DFT results

## bismuth copper sulfide BiCu3S3 (P2_12_12_1, #19), N replacing S, 4a position (0.1, 0.83, 0.06), optimal growth conditions for forming this defect
r²SCAN with HSE06 band edges results
formation energy (charge +1, Fermi level at VBM): 3.71 eV
formation energy (charge 0, Fermi level at VBM): 2.75 eV
formation energy (charge -1, Fermi level at VBM): 3.51 eV

## Y-Sc compound YSc3 (P-6m2, #187)
DFT-r2SCAN results
volume-normalized absorption cross section of a small nanosphere in water (400–700 nm): 19 μm²/μm³
volume-normalized absorption cross section of a small nanosphere in water (700–1350 nm): 5.7 μm²/μm³

## calcium scandium gallium selenide Ca2ScGaSe5 (Cmc2_1, #36)
DFT-r2SCAN results
hole effective mass along the c axis: 0.74 m₀
hole effective mass along the a axis: 1.1 m₀
b-axis hole mass mh,b: 1.1 m₀

## Fe-Co-Ru-Ga compound FeCoRuGa (F-43m, #216)
DFT-r2SCAN results
remark: metallic, and in good metals electrons carry most of the heat
Pugh's ductility index (B/G): 2.41
longitudinal elastic wave velocity (vl): 5.88 km s⁻¹
transverse sound velocity: 3.04 km s⁻¹
average sound velocity: 3.40 km s⁻¹
θD: 437 K
minimum phonon thermal conductivity: 1.2 W/m-K

## vanadium nickel antimonide VNi15Sb4 (P4/mmm, #123)
DFT-r2SCAN results
avg. Bader charge (V): 1.15 e
avg. Bader charge (Ni): -0.15 e
avg. Bader charge (Sb): 0.29 e

## Sr-Au-Sn compound SrAu9Sn2 (R-3m, #166)
DFT-r2SCAN results
interband part of Im ε(ω) at a photon energy of 3 eV: 11
interband part of Im ε(ω) at a photon energy of 5 eV: 5.1

## SnGeTe3 (P-31m), at 600 K
r²SCAN+rVV10 results
remark: metallic, and in good metals electrons carry most of the heat; the lattice part leaves out scattering by electrons, so may be too high
lattice thermal conductivity (kL): 0.93 W/m-K
phonon thermal conductivity of the isotopically pure crystal: 0.94 W/m-K
lattice thermal conductivity of a polycrystal with 100 nm grains: 0.79 W/m-K
thermal diffusivity of the lattice: 0.72 mm²/s
heat capacity at constant volume (Cv): 1.29 MJ/(m³ K)
anharmonic linewidth/frequency (heat-capacity-weighted, %): 4.7

## CdReO4F (C2/m)
DFT-r2SCAN results
electron effective mass along the b axis: 3.9 m₀
electron effective mass along an axis tilted 17 degrees from [101]: 6.7 m₀
electron effective mass along an axis tilted 5 degrees from [10−1]: 19 m₀

## Ir-Zn-Sn compound IrZnSn (P4/nmm, #129)
DFT-r2SCAN results
Vzz(Zn): -2.96 ×10²¹ V/m²
asymmetry parameter of the electric field gradient at Zn: 0.00
unsigned quadrupole coupling constant (QCC) of Zn: 8.74 MHz
highest ν_NQR(Zn): 2.62 MHz
Vzz(Sn): -18.6 ×10²¹ V/m²
asymmetry parameter of the electric field gradient at Sn: 0.00

## scandium copper antimonide Sc2Cu2Sb (P4/mbm, #127)
DFT-r2SCAN results
ΔHf: -0.52 eV per atom

## tin mercury sulfide SnHg3S4 (P-43m, #215)
r²SCAN+SOC results
electron effective mass m*: 0.31 m₀

## SrZr6O2F22 (P6_3mc, #186)
DFT-r2SCAN results
average atomic basin volume of strontium from Bader analysis: 18.1 Å^3
average atomic basin volume of zirconium from Bader analysis: 9.2 Å^3
average atomic basin volume of oxygen from Bader analysis: 12.9 Å^3
average atomic basin volume of fluorine from Bader analysis: 12.0 Å^3

## Tl3IBr2 (Immm, #71)
DFT-PBEsol results
remark: doubtful
electron effective mass m*: 0.29 m₀

## Sc-Ru-Ni-Al compound ScRuNiAl (F-43m, #216)
BLYP results
remark: without LO-TO splitting
top zone-centre optical mode: 270 cm^-1

## InAl3SbAs3 (P3m1), -1% biaxial strain in the (0001) plane
DFT-r2SCAN results
electron effective mass m*: 0.11 m₀

## Ca-Rh-Zn compound Ca2Rh3Zn (R-3m, #166)
DFT-r2SCAN results
a-axis lattice constant: 5.431 Å
lattice parameter c: 12.42 Å